Computed values

Q: What does r2SCAN+rVV10 with HSE06 band edges give for Cu3NbSe4(110) with a CdZnTe2(100) [zincblende (110)] overlayer?
A: The valence offset (film less substrate) is 0.33 eV and the conduction offset (film less substrate) is -0.28 eV.

Q: What does DFT-r2SCAN give for Ca2HfTiP4 (P2/m)?
A: The energy of formation is -1.35 eV/atom.

Q: What does DFT-r2SCAN give for ThHg6 (R-3)?
A: The net moment is 0.00 μB/atom.

Task: estimate the DFT-r2SCAN result for Na2BiInSe4 (P2/m) (remark: without LO-TO splitting).
Answer: top optical phonon 187 cm-1

Task: estimate the DFT-PBEsol result for ordered InP0.25Sb0.75 (R3m).
Answer: lowest optical phonon at the zone centre (negative if imaginary) 28.00 cm⁻¹

Q: What does HSE06 with spin–orbit coupling give for electron transport in HfP2 (hafnium diphosphide) (Pnma)?
A: The Seebeck coefficient at 900 K (doping 1e+18 per cm³) is 0 μV/K, the Seebeck coefficient at 900 K (doping 1e+19 per cm³) is 0 μV/K, the Seebeck coefficient at 900 K (doping 1e+20 per cm³) is -2 μV/K and the Seebeck coefficient at 900 K (doping 1e+21 per cm³) is -29 μV/K.

Q: What does r2SCAN+rVV10 give for SrLa2AlO (P4/mmm)?
A: The plasma frequency is 3.04 eV, the rms Fermi velocity is 4.74 ×10⁵ m/s, the resistivity times mean free path is 25.9 ×10⁻¹⁶ Ω m², the lowest plasma frequency is 2.56 eV, the highest plasma frequency is 3.25 eV and the resistivity times mean free path along best axis is 22.8 ×10⁻¹⁶ Ω m².

Task: estimate the r2SCAN with HSE06 band edges result for largely disordered Hf3Ru on amorphous HfO2 with 4.5 O/nm² between them (remark: a learned potential made the glass; doubtful).
Answer: hole barrier 4.503 eV

Task: estimate the HSE06 with spin–orbit coupling result for holes in the valence band of SrGeO3 (strontium germanate) (C2/c).
Answer: highest power factor over relaxation time (300 K) 11 ×10¹⁰ W/(m K² s), highest power factor over relaxation time (600 K) 14 ×10¹⁰ W/(m K² s) and highest power factor over relaxation time (900 K) 15 ×10¹⁰ W/(m K² s)

Q: What does DFT-r2SCAN give for Rb2CaSnO4 (I-4)?
A: The energy above hull is 66 meV/atom, the cohesive energy is 4.33 eV/atom, the density is 4.01 g/cm³ and the formation energy with spin-orbit coupling is -2.053 eV/atom.

Q: What does MS-B86bl give for SrSnSe2 (R-3m)?
A: The theoretical band gap is 1.29 eV.

Q: What does DFT-r2SCAN give for Ba2SrAu (Pnna)?
A: The nearest neighbours (Sr–Au) is 3.14 Å and the nearest neighbours (Ba–Au) is 3.22 Å.

Task: estimate the DFT-HSE06 result for GaAl3As2PSb (Pm) ((001) biaxial strain, ε = +1%).
Answer: theoretical band gap 0.94 eV

Q: What does PBE0 give for a Si–Zr defect pair (SiLa–ZrLa) in hexagonal lanthanum(III) oxide (remark: the host may rearrange around Si_La–Zr_La(+3))?
A: The transition level above valence band (+3/+2) is 0.87 eV.

Q: What does r2SCAN+U give for Mn4SiO7 (P63) (evaluated at temperature T = 600 K)?
A: The cubic forces at classical thermal displacements percent of harmonic is 22, the four phonon percent of heat carrying phonons scattering is 13 and the tunnelling percent of conductivity is 29.

Q: What does DFT-r2SCAN give for Sr2Rh4BiSb3 (P-4m2)?
A: The net moment is 0.00 μB/atom.